Ag2BrCl [P4/mmm] by GFN1-xTB (tight binding) => unit-cell volume 94.08 Å³, number of formula units Z 1
BeHg4S3Te2 [R3m] by r²SCAN => unit-cell volume (hexagonal axes, Z = 3) 818.4 Å³, volume per atom 27.28 Å³
CaCdAlSi2 [P3m1] by GGA-PBE => unit-cell volume (Z = 1) 113.3 Å³
RbFeIO6 [P312] by r²SCAN => unit-cell volume 139.3 Å³, number of formula units Z 1
Ca3UO6 [R-3] by r²SCAN => unit-cell volume (hexagonal axes) 913.8 Å³, number of formula units Z 6, volume per atom 15.23 Å³
CaCuF4 [I4/mcm] by GGA-PBEsol => unit-cell volume 297.0 Å³, number of atoms in the cell 24
ε-Ti2N by GGA-PBE => unit-cell volume (6 atoms) 74.45 Å³
LaSb3O8 [Cm] by GGA-PBEsol => unit-cell volume 318.1 Å³, number of formula units Z 2
Ta2NbC3 [C2/c] by PET-OMat-S (machine-learned potential) => unit-cell volume (24 atoms) 271.2 Å³
WTl2OF5 [I4mm] by GGA-PBEsol => unit-cell volume 325.6 Å³, number of atoms in the cell 18
CaC2 [I4/mmm] by OFR2 => unit-cell volume 92.70 Å³, number of atoms in the cell 6, volume per atom 15.45 Å³
MgYRh2Sn2 [C2/m] by r²SCAN => unit-cell volume (12 atoms) 241.0 Å³, volume per atom 20.08 Å³
Y4GeN3 [P6_3/mmc] by r²SCAN => unit-cell volume (16 atoms) 270.2 Å³
C4H4Br4O4Pb3 [Pbcn] by r2SCAN+rVV10 => unit-cell volume 1277 Å³, number of atoms in the cell 76
TiNbRu2 [P4/mmm] by SevenNet-0 (machine-learned potential) => unit-cell volume 61.60 Å³, number of formula units Z 1
ZrSe3 [P2_1/m] by rev-vdW-DF2 => unit-cell volume (8 atoms) 190.8 Å³, volume per atom 23.86 Å³
TiAlC2 [P4/mmm] by PET-OMat-S (machine-learned potential) => unit-cell volume 40.06 Å³, number of formula units Z 1
PbO [P6_3mc] by vdW-DF => unit-cell volume 195.3 Å³, number of atoms in the cell 8, volume per atom 24.42 Å³
BaMoS4 [I41/a] by PET-OMat-S (machine-learned potential) => unit-cell volume (Z = 4) 698.3 Å³
YCoBN [P4/nmm] by DFT-LDA => unit-cell volume 85.99 Å³, number of formula units Z 2
LiSrBi [Pnma] by HSEsol => unit-cell volume (Z = 4) 336.4 Å³
wolframite-type NiMoO4 by SevenNet-0 (machine-learned potential) (remark: not the ground state) => unit-cell volume 133.8 Å³, number of formula units Z 2
CuZn2 [Pnma] by r²SCAN => unit-cell volume 154.8 Å³, number of formula units Z 4
LaNi2In [R-3m] by MACE-MPA-0 (machine-learned potential) => unit-cell volume (hexagonal axes, Z = 3) 247.7 Å³
Ti5Ge [P2_1/m] by r²SCAN => unit-cell volume (Z = 2) 198.8 Å³
SrCa3Zn4 [P4/mmm] by r²SCAN => unit-cell volume (8 atoms) 205.0 Å³
ThSbSe [P4/nmm] by r2SCAN+rVV10 => unit-cell volume 159.4 Å³, number of formula units Z 2
NbP2 [C2/m] by r²SCAN => unit-cell volume 193.1 Å³, number of formula units Z 4
Ba3Pt4As4 [Immm] by r²SCAN => unit-cell volume (Z = 2) 526.0 Å³, volume per atom 23.91 Å³
Sn2SiO4 [Cc] by r2SCANh => unit-cell volume (28 atoms) 457.8 Å³, volume per atom 16.35 Å³
Y3Co2Ge3 [Cmcm] by r²SCAN => unit-cell volume 611.5 Å³, number of atoms in the cell 32, volume per atom 19.11 Å³
Sc5Se6 [C2/m] by r²SCAN => unit-cell volume 479.6 Å³, number of formula units Z 2, volume per atom 21.80 Å³